Simulation summary

* Ni3MnO4 (C2/m): a learned potential, quasi-harmonic to first order, on a structure that the potential relaxed and DFT didn't average linear thermal expansion coefficient at 300 K (machine-learning potential) 9.8 ppm/°C, average linear CTE (300–1000 K, MLIP) 11.4 ppm/°C, Grüneisen parameter γ at 300 K (MLIP) 1.61, thermal pressure coefficient αK_T at 300 K (MLIP) 5.74 MPa/K